First-principles data

formula; space group; theory; result
rock-salt LaTe; -; DFT-PBEsol; volume of the conventional unit cell (Z = 4) 261.0 Å³
zirconium nickel sulfide Zr4NiS8; #12; PET-OMat-S (machine-learned potential); "unit-cell volume 528.4 Å³; number of atoms in the cell 26"
Pb4Al2TaNbO12; #139; DFT-PBEsol; "unit-cell volume 485.6 Å³; number of formula units Z 2"
Sn3CSi; #160; DFT-PBE; "unit cell volume (hexagonal axes) 719.5 Å³; number of atoms in the cell 30"
BaMg2Si2O7; #15; DFT (r2SCAN); "unit-cell volume (Z = 8) 1264 Å³; volume per atom 13.17 Å³"
KNaTaNbO6; #216; DFT-PBEsol; "volume of the conventional unit cell 496.7 Å³; number of formula units Z 4; volume per atom 12.42 Å³"
InAl2P2As; #44; DFT (r2SCAN); "unit-cell volume 275.0 Å³; number of atoms in the cell 12"
NbPF; #65; DFT-PBEsol; "unit cell volume 191.3 Å³; number of formula units Z 4"